RhCo in P-6m2 | GGA-PBE | net magnetic moment: 2.34 μB per formula unit
tetragonal MgBe12C5N2 in #119 | r2SCAN+rVV10 | total magnetic moment: 0.00 μB per formula unit
monoclinic Hg3BrF5 in #8 | r2SCAN+D4 | net magnetic moment: 0.00 μB/formula unit
tetragonal CeCoSi in #129 | LDA | magnetic moment: 0.97 μB/formula unit